r²SCAN+U predicts that MoTeO₆ [C2/c, No. 15] has a volume of the conventional unit cell of 772.5 Å³ and a number of formula units Z of 8.
r²SCAN+rVV10 predicts that CaLaNi [Cmcm, No. 63] has a volume of the unit cell (12 atoms) of 347.7 Å³.